Computed values

Calculations on CuGa4NiS8 (space group P1, no. 1) with r2SCAN meta-GGA yield a conventional cell volume (Z = 1) of 285.6 Å³ and a volume per atom of 20.40 Å³.
Calculations on Li2O6SbV (space group P4/m, no. 83) with PET-OMat-S (machine-learned potential) yield a conventional cell volume (10 atoms) of 106.8 Å³.
With r²SCAN+rVV10, we obtain for AgAu2GaTe4 (space group I-42m, no. 121) a conventional cell volume (16 atoms) of 475.5 Å³.
With r²SCAN+rVV10, we obtain for BeK2P2Zn (space group Pmmn, no. 59) a conventional cell volume (12 atoms) of 265.8 Å³.